Simulation summary

The (1 2 1) surface plane of Al1 Ca1 O6 Sc1 Si1 (space group P21/c) was studied in r2SCAN, where its surface energy σ equals 1.3 J/m2.
Within r²SCAN+rVV10, the (1 0 1) surface plane of Ag2 Bi2 La1 (space group Cmcm) is found to have a surface energy σ of 0.9 J/m2.
Within r2SCAN, the (11-20) surface of ZnAlPSe (space group R3m) (ending in ZnAlPSe over ZnAlPSe) is found to have a surface energy σ of 0.7 J/m2.
Within r²SCAN+rVV10, the (0 0 1) surface plane of B1 Li6 O8 P3 (space group Pm) is found to have a surface energy σ of 0.1 J/m2.
Within r²SCAN+rVV10, the (100) surface of Tl5Hg2Te5 (space group C2/m) is found to have a surface energy σ of 0.3 J/m2.
Within r²SCAN+rVV10, the (0 0 1) surface plane of Nb2 Te1 (space group P4/nmm) (terminated by Te over Nb) is found to have a surface energy σ of 0.3 J/m2.
Within r2SCAN, the (1 1 0) surface plane of rock salt strontium oxide (terminated by SrO over SrO) is found to have a surface energy σ of 1.3 J/m2.
The (010) surface of Zr3S4 (space group Cmmm) was studied in r2SCAN, where its surface energy σ equals 0.6 J/m2.
Within r²SCAN+rVV10, the (0 0 1) surface plane of Hf3 Te2 (space group I4/mmm) is found to have a surface energy σ of 0.2 J/m2.
The (1 0 1) surface plane of C1 Ga1 Ti3 (space group P4/mbm) (11.8 Å film) was studied in PBEsol, where its surface energy σ equals 2.8 J/m2.
The (1 0 0) surface plane of copper(II) tantalate (space group P-1) (10.9 Å film) was studied in r2SCAN (remark: not the ground state), where its surface energy σ equals 0.9 J/m2.
The (0001) surface plane of molybdenum trifluoride (space group R-3c) (terminated by half a layer of F over Mo) was studied in r²SCAN+U, where its surface energy σ equals 1.2 J/m2.
Within TM, the (1 1 0) surface plane of Al1 Cu8 (space group I4/mmm) (10.8 Å film) (remark: doubtful: it includes the strain energy of another functional's geometry) is found to have a surface energy σ of 2.1 J/m2.
Within r2SCAN, the (21-30) surface plane of La1 Ni2 Ru3 (space group P6/mmm) is found to have a surface energy σ of 2.0 J/m2.
The (11-20) surface plane of At1 Co1 O6 Pb1 (space group P312) (5.2 Å film) was studied in r²SCAN+rVV10 (remark: doubtful: it includes the strain energy of another functional's geometry), where its surface energy σ equals 0.7 J/m2.
Within MACE-MPA-0 (machine-learned potential), the (110) surface of ZrRuNiIn (space group F-43m) (6.7 Å film) is found to have a surface energy σ of 1.4 J/m2.
Within HSE06, the (1 1 0) surface plane of Ag2 Au7 In2 (space group C2/m) (18.6 Å film) (remark: doubtful: it includes the strain energy of another functional's geometry) is found to have a surface energy σ of 0.8 J/m2.
The (100) surface of NbNi2Al5 (space group I4/mmm) (9.8 Å film) was studied in PBEsol, where its surface energy σ equals 1.9 J/m2.
Within r2SCAN, the (11-23) surface of YCdGaGe (space group P-3m1) is found to have a surface energy σ of 0.9 J/m2.
Within r2SCAN, the (0 0 1) surface plane of Mg11 Pd1 Y1 (space group C2/m) (terminated by half a layer of MgPd over 2 Mg) is found to have a surface energy σ of 0.9 J/m2.
The (001) surface of Pt5SbTe2 (space group I4/mmm) was studied in r²SCAN+D4, where its surface energy σ equals 0.3 J/m2.
Within r2SCAN, the (0 0 1) surface plane of Hf1 N4 Ti4 (space group I4/m) (6.3 Å film) is found to have a surface energy σ of 1.6 J/m2.
Within r2SCAN, the (1 1 8) surface plane of Au2 In1 Mg7 (space group I4/mmm) is found to have a surface energy σ of 0.9 J/m2.
Within r2SCAN, the (10-10) surface plane of N1 Re2 (space group P63/mmc) (terminated by N1 Re2 over N1 Re2) is found to have a surface energy σ of 3.0 J/m2.
The (11-21) surface plane of Sb1 Te2 (space group P-3m1) was studied in r²SCAN+D4, where its surface energy σ equals 0.2 J/m2.
The (1 1 1) surface plane of Ca1 Mn1 O6 Y1 Zr1 (space group Cc) was studied in r2SCAN, where its surface energy σ equals 1.3 J/m2.
The (20-21) surface of ZnHfN2 (space group P3m1) was studied in r2SCAN, where its surface energy σ equals 1.8 J/m2.
The (0 0 1) surface plane of Al6 Au2 Pd1 (space group Immm) (19.0 Å film) was studied in LDA (VWN) (remark: doubtful: it includes the strain energy of another functional's geometry), where its surface energy σ equals 1.4 J/m2.
The (1 1 0) surface plane of Os2 Ru1 Zr6 (space group I4/mcm) was studied in r2SCAN, where its surface energy σ equals 1.9 J/m2.
Within r2SCAN, the (102) surface of Rh2NbAl (space group P4/mmm) is found to have a surface energy σ of 2.4 J/m2.
The (0 0 1) surface plane of ordered LiTe0.5S1.5 (space group P21/c) was studied in r²SCAN+rVV10, where its surface energy σ equals 0.4 J/m2.
The (010) surface of NbNi3 (space group Pmmn) (ending in half a plane of Ni over NbNi) was studied in r2SCAN, where its surface energy σ equals 2.7 J/m2.